First-principles data

crystal & space group & method & result \\
\hline
LaPdSi$_{3}$ & No. 65 & r2SCAN+rVV10 & unit cell volume 384.6 Å³; number of formula units Z 4 \\
Ga$_{4}$NAs$_{3}$ & No. 8 & GFN1-xTB (tight binding) & conventional cell volume 333.2 Å³; number of atoms in the cell 16 \\
Hf4Sn2CN & P-3m1 & r2SCAN & unit cell volume (8 atoms) 135.6 Å³; volume per atom 16.95 Å³ \\
CsPSSe$_{2}$ & No. 71 & SevenNet-0 (machine-learned potential) & unit cell volume 771.1 Å³; number of atoms in the cell 20; volume per atom 38.56 Å³ \\